DFT-PBEsol gives KRb₃Sr₄Bi₄ (I4mm, No. 107) (+3.6% biaxial strain parallel to (001), zero out-of-plane strain) a lowest optical-branch frequency at the BZ center (negative for an imaginary mode) of 13.01 1/cm.
DFT-PBEsol gives CuAl₂AsSe₂ (I4̄m2, No. 119) a lowest optical-branch frequency at the BZ center (negative for an imaginary mode) of 59.99 1/cm.
rVV10 gives Nb₃Te₂ (I4/mmm, No. 139) (+2% biaxial strain parallel to (001), zero out-of-plane strain) a lowest optical-branch frequency at the BZ center (negative for an imaginary mode) of 44.52 1/cm.
PET-OMat-S (machine-learned potential) predicts that Rh₃PtGa₂ (P3̄m1, No. 164) (at the lattice parameters of Rh₃NiGa₂) has a lowest optical-branch frequency at the BZ center (negative for an imaginary mode) of 86.98 1/cm.
r²SCAN+D4 predicts that antifluorite Mg₂C ((110) in-plane biaxial strain of +1.5%) has a lowest optical-branch frequency at the BZ center (negative for an imaginary mode) of 363.7 1/cm, a mean clamped-ion dielectric constant of 7.895 and a polarization-averaged long-wavelength refractive index of 2.810.
DFT-r2SCAN gives Ca₂Mg₂SiGe (Pmc2₁, No. 26) a lowest optical-branch frequency at the BZ center (negative for an imaginary mode) of 106.0 1/cm.
DFT-r2SCAN gives LaAgPt₂Tl₂ (Cccm, No. 66) a lowest optical-branch frequency at the BZ center (negative for an imaginary mode) of -59.16 1/cm.
DFT-r2SCAN gives Cd₂Zn₃Te₅ (I4̄m2, No. 119) a lowest optical-branch frequency at the BZ center (negative for an imaginary mode) of 32.40 1/cm, a κl,avg (300 K) of 5.824 W/mK, a phonon thermal conductivity κph in the plane normal to c at 300 K of 6.659 W/mK and a direction-averaged lattice contribution to the thermal conductivity at 300 K with every element isotopically pure of 5.955 W/mK.